First-principles data

tetragonal Mn2Pd3 (I4/mmm) was studied in r²SCAN, where its unit cell volume equals 147.6 Å³, its number of formula units Z equals 2 and its volume per atom equals 14.76 Å³.
Within MACE-MPA-0 (machine-learned potential), La3Ni4Ga2 (C2/m) is found to have a unit cell volume (Z = 2) of 356.8 Å³.
monoclinic TlHg3O2F3 (Cm) was studied in r2SCAN+rVV10, where its unit cell volume (Z = 2) equals 295.7 Å³.
MnNiP2 (P21/m) was studied in r2SCAN+rVV10, where its volume of the unit cell (8 atoms) equals 95.20 Å³ and its volume per atom equals 11.90 Å³.
Within HISS, trigonal In5AlAs6 (P3m1) is found to have a conventional cell volume (12 atoms) of 323.7 Å³.
Within PBE, BaCa2P2 (Cmc21) is found to have a unit-cell volume of 589.9 Å³ and a number of atoms in the cell of 20.
tetragonal LiCu2P2 (I4/mmm) was studied in PBE, where its unit cell volume equals 146.2 Å³, its number of atoms in the cell equals 10 and its volume per atom equals 14.62 Å³.
Within MACE-MPA-0 (machine-learned potential), orthorhombic HfPd5 (Cmmm) is found to have a cell volume of 192.9 Å³ and a number of formula units Z of 2.
Within HISS, cubic HfRhCuSn (F-43m) is found to have a unit cell volume (Z = 4) of 261.4 Å³.
Within PET-OMat-S (machine-learned potential), Ti3TaCo8 (R3m) is found to have a volume of the unit cell (hexagonal axes, 36 atoms) of 443.5 Å³.
tetragonal YIn3N4 (I-42m) was studied in HSE06+D3, where its volume of the unit cell equals 251.0 Å³, its number of formula units Z equals 2 and its volume per atom equals 15.69 Å³.
La4GaSbN (Cmcm) was studied in r2SCAN+rVV10, where its volume of the unit cell (Z = 4) equals 800.5 Å³.
Within HSE06, monoclinic Mg2Cd2HgSeTe4 (Cm) is found to have a unit cell volume (20 atoms) of 666.7 Å³.
tetragonal GeSi3 (I-42d) was studied in PBEsol, where its unit-cell volume equals 330.2 Å³, its number of formula units Z equals 4 and its volume per atom equals 20.63 Å³.
K3Fe2S4 (P21/m) was studied in r²SCAN, where its unit cell volume (18 atoms) equals 460.6 Å³.
Within r²SCAN, tetragonal ScAu2Sn (I4/mmm) is found to have a conventional cell volume of 156.8 Å³ and a number of atoms in the cell of 8.
triclinic C16H11BrO (P1) was studied in HSE06+D3, where its cell volume equals 307.7 Å³, its number of formula units Z equals 1 and its volume per atom equals 10.61 Å³.
LaAuCo2 (R3m) was studied in HSE06 (remark: doubtful: it relaxed to a cell whose proportions differ from the given one's by over 8%), where its volume of the conventional unit cell (hexagonal axes) equals 254.4 Å³, its number of formula units Z equals 3 and its volume per atom equals 21.20 Å³.
V(OH)F (Cc) was studied in r²SCAN, where its unit cell volume (16 atoms) equals 159.8 Å³ and its volume per atom equals 9.990 Å³.
monoclinic Ta2MoSe6 (Cm) was studied in r2SCAN+rVV10, where its unit cell volume equals 387.7 Å³ and its number of formula units Z equals 2.
trigonal NaGaSe2 (P-3m1) was studied in PET-OMat-S (machine-learned potential), where its unit cell volume equals 89.79 Å³ and its number of atoms in the cell equals 4.
tetragonal Hf2FePtSb2 (I-42d) was studied in r2SCAN+rVV10, where its unit-cell volume (Z = 4) equals 471.9 Å³.
LuFeSi (Pnma) was studied in r²SCAN, where its unit cell volume equals 200.9 Å³, its number of atoms in the cell equals 12 and its volume per atom equals 16.74 Å³.
tetragonal ZnAl2Se2S2 (P-4) was studied in PET-OMat-S (machine-learned potential), where its cell volume equals 323.0 Å³ and its number of formula units Z equals 2.